With rev-vdW-DF2, we obtain for monoclinic ScOF in P21/c a volume of the unit cell (12 atoms) of 138.2 Å³.

Calculations on SrTaP2I in No. 46 with PBEsol yield a cell volume of 523.4 Å³ and a number of atoms in the cell of 20.

Calculations on zinc-blende SiGe in No. 216 with PBE yield a unit cell volume of 175.4 Å³ and a number of formula units Z of 4.

Calculations on MnPd5 intermetallic in No. 65 with MACE-MPA-0 (machine-learned potential) yield a unit cell volume (Z = 2) of 184.3 Å³ and a volume per atom of 15.36 Å³.

With SCAN, we obtain for Pb2SnS2Te in No. 164 a conventional cell volume (6 atoms) of 169.1 Å³.

Calculations on PbAs2O6 in No. 162 with HSE06 yield a unit-cell volume (Z = 1) of 114.4 Å³.

With vdW-DF3-opt2, we obtain for indium monotelluride-II a volume of the unit cell (8 atoms) of 241.5 Å³.

Calculations on Hf2ZrTiSe8 (hafnium zirconium titanium selenide) in No. 164 with r2SCAN+D3(BJ) yield a unit cell volume of 292.9 Å³, a number of formula units Z of 1 and a volume per atom of 24.41 Å³.

Calculations on RuNiSi4 (ruthenium nickel silicide) in No. 166 with SevenNet-0 (machine-learned potential) yield a unit cell volume (hexagonal axes) of 257.5 Å³ and a number of atoms in the cell of 18.

Calculations on WMoP2N2 in No. 26 with HSE06 yield a volume of the unit cell of 145.0 Å³ and a number of formula units Z of 2.

Calculations on Sc2S2Te in R3m with rVV10 yield a unit cell volume (hexagonal axes) of 359.5 Å³ and a number of formula units Z of 3.

Calculations on Rb3Cl2Br in No. 164 with PBEsol yield a volume of the unit cell of 219.3 Å³ and a number of atoms in the cell of 6.

With r2SCAN+rVV10, we obtain for PmTaBr8 (promethium tantalum bromide) in No. 13 a volume of the conventional unit cell of 658.4 Å³ and a number of formula units Z of 2.

With AM05, we obtain for rock-salt tantalum carbide in No. 225 a unit cell volume of 87.16 Å³ and a number of formula units Z of 4.

Calculations on MgLaSn intermetallic in No. 129 with optB86b-vdW yield a unit cell volume (Z = 2) of 168.0 Å³ and a volume per atom of 28.00 Å³.

With r2SCAN, we obtain for Pb3SnSe4 (lead tin selenide) in No. 123 a volume of the conventional unit cell (Z = 1) of 231.7 Å³ and a volume per atom of 28.96 Å³.

With PET-MAD-S 1.6 (machine-learned potential), we obtain for Hf6IrPt intermetallic in No. 200 a unit-cell volume of 154.5 Å³ and a number of formula units Z of 1.

With PET-OMat-S (machine-learned potential), we obtain for Sc2Ni3Ge (scandium nickel germanide) in No. 194 a unit cell volume of 171.5 Å³, a number of formula units Z of 2 and a volume per atom of 14.29 Å³.

With r2SCAN, we obtain for Y3ScO6 (yttrium scandium oxide) in No. 148 a unit cell volume (hexagonal axes, Z = 6) of 846.6 Å³ and a volume per atom of 14.11 Å³.

With r2SCAN, we obtain for MgHgPb in I4mm a conventional cell volume of 438.1 Å³ and a number of formula units Z of 6.

Calculations on ordered In0.625Al0.375P0.125Sb0.875 in No. 25 with PBEsol yield a unit cell volume (16 atoms) of 499.8 Å³.

Calculations on MgIn3O (magnesium indium oxide) in No. 221 with HSE06 yield a volume of the unit cell of 112.3 Å³ and a number of atoms in the cell of 5.

Calculations on NaGaSiO4 in I-4 with HSE06 yield a unit-cell volume of 191.8 Å³, a number of atoms in the cell of 14 and a volume per atom of 13.70 Å³.

Calculations on Nb3F7 in I4/mmm with r2SCAN+rVV10 yield a unit-cell volume (40 atoms) of 550.4 Å³ and a volume per atom of 13.76 Å³.

With LDA, we obtain for SnGe3O8 in C2/m a conventional cell volume of 236.3 Å³ and a number of formula units Z of 2.

Calculations on MnRhO4 (manganese rhodium oxide) in No. 14 with r2SCAN+U yield a unit cell volume (12 atoms) of 118.0 Å³.

With r2SCAN+rVV10, we obtain for ordered In0.5Ga0.5Se in No. 186 a cell volume of 214.6 Å³ and a number of atoms in the cell of 8.

With r2SCAN, we obtain for Ca2SbO3(OH)3 in No. 185 a cell volume of 285.1 Å³, a number of atoms in the cell of 24 and a volume per atom of 11.88 Å³.

With r2SCAN, we obtain for Gd2LuPt2 intermetallic in No. 12 a unit-cell volume (20 atoms) of 487.2 Å³.

Calculations on Cd4ZnTe5 (cadmium zinc telluride) in No. 8 with r2SCAN yield a unit cell volume of 676.2 Å³ and a number of formula units Z of 2.

With PBEsol, we obtain for Y2Ni3InGe4 (yttrium nickel indium germanide) in No. 115 a unit cell volume of 167.9 Å³ and a number of atoms in the cell of 10.

Calculations on CaPb2Te3 (calcium lead telluride) in No. 15 with r2SCAN yield a cell volume V (Z = 4) of 823.6 Å³ and a volume per atom of 34.32 Å³.